With PET-OMat-S (machine-learned potential), we obtain for CoWP₂ (P6₃/mmc) a volume of the conventional unit cell (Z = 2) of 105.9 Å³.
With GGA-PBE, we obtain for LaGdSc₂O₆ (Pmc2₁) a volume of the conventional unit cell of 263.0 Å³ and a number of formula units Z of 2.
Calculations on CuFeVO5 (C2/c) with r²SCAN yield a volume of the conventional unit cell of 373.1 Å³ and a number of atoms in the cell of 32.
With PET-MAD-S 1.6 (machine-learned potential), we obtain for WSiC2 (P-4m2) a volume of the conventional unit cell (Z = 1) of 46.38 Å³.
With GGA-PBEsol, we obtain for TaRuRhCo (Pmmm) a volume of the conventional unit cell (Z = 1) of 53.72 Å³.
Calculations on SnCdZnO₃ (P3̄m1) with HISS yield a volume of the conventional unit cell (Z = 2) of 152.4 Å³.
With HSE, we obtain for AlBN₂ (Pna2₁) a volume of the conventional unit cell (16 atoms) of 126.4 Å³.
With HSE, we obtain for ZrAgZnIn (Cmm2) a volume of the conventional unit cell of 152.3 Å³, a number of formula units Z of 2 and a volume per atom of 19.03 Å³.